We ran r2SCAN meta-GGA on the AuSn/ZnO (0001) contact and found that its interface energy per unit area is 0.99 J/m².
When the LaOs2/CdS (0001) contact is calculated with r2SCAN meta-GGA, the interface energy per unit area is -1.71 J/m².
We ran r2SCAN meta-GGA on the PtSi/Ge (001) contact and found that its interface energy per unit area is 0.552 J/m².
We ran r2SCAN meta-GGA on YCu5 on In2AsP(001) and found that its interface energy per unit area is -0.12 J/m².
We ran r2SCAN meta-GGA on the Ir/CdSe (0001) contact and found that its interface energy per unit area is 1.67 J/m².
We ran r2SCAN meta-GGA on the MgPd/3C-SiC (001) contact and found that its interface energy per unit area is 0.90 J/m².
When HfSi2 on Si(110), with segregated Ba is calculated with r2SCAN meta-GGA, the interface energy per unit area is 0.87 J/m².
We ran r2SCAN meta-GGA on Nb3Os on Si(111) and found that its interface energy per unit area is 0.03 J/m².
When the Nb5Si3/Si (001) contact, with Zn segregated at the interface is calculated with r2SCAN meta-GGA, the interface energy per unit area is 1.48 J/m².
We ran r2SCAN meta-GGA on Mg on 4H-SiC(0001) and found that its interface energy per unit area is 1.11 J/m².
We ran r2SCAN meta-GGA on the ScSi/diamond (111) contact and found that its interface energy per unit area is 3.22 J/m².
When the RhPb/H-terminated diamond (110) contact is calculated with r2SCAN meta-GGA, the interface energy per unit area is -0.14 J/m².
We ran r2SCAN meta-GGA on the CrB/AlN (0001) contact and found that its interface energy per unit area is 3.54 J/m².
We ran r2SCAN meta-GGA on the ZrGa2/diamond (001) contact and found that its interface energy per unit area is 4.04 J/m².
We ran r2SCAN meta-GGA on the TaC/AlN (000-1) contact and found that its interface energy per unit area is 1.60 J/m².
When the Au/ZnS (001) contact is calculated with r2SCAN meta-GGA, the interface energy per unit area is 0.95 J/m².
We ran r2SCAN meta-GGA on the ScCo/InGaP2 (001) contact and found that its interface energy per unit area is -0.65 J/m².
We ran r2SCAN meta-GGA on the MgAg/α-Ga2O3 (0001) contact and found that its interface energy per unit area is -3.88 J/m².
When the EuSi2/Si (001) contact, with Sc segregated at the interface is calculated with r2SCAN meta-GGA, the interface energy per unit area is 0.88 J/m².
We ran r2SCAN meta-GGA on the Gd/InGaP2 (001) contact and found that its interface energy per unit area is -3.91 J/m².
When the Hf2Si/Si (001) contact, with Mo segregated at the interface is calculated with r2SCAN meta-GGA, the interface energy per unit area is 0.99 J/m².
We ran r2SCAN meta-GGA on the Ti3Pt5/ZnTe (001) contact and found that its interface energy per unit area is 1.08 J/m².
We ran r2SCAN meta-GGA on ScSi on BAs(001) and found that its interface energy per unit area is 0.46 J/m².
We ran r2SCAN meta-GGA on the HfOs/InGaP2 (001) contact and found that its interface energy per unit area is 0.59 J/m².
When the W/InP (001) contact is calculated with r2SCAN meta-GGA, the interface energy per unit area is 1.25 J/m².
When the Cu/GaAs (110) contact is calculated with r2SCAN meta-GGA, the interface energy per unit area is 1.10 J/m².
We ran r2SCAN meta-GGA on the TaB2/α-Ga2O3 (0001) contact and found that its interface energy per unit area is 0.78 J/m².
When the W2B/CdTe (001) contact is calculated with r2SCAN meta-GGA, the interface energy per unit area is 1.69 J/m².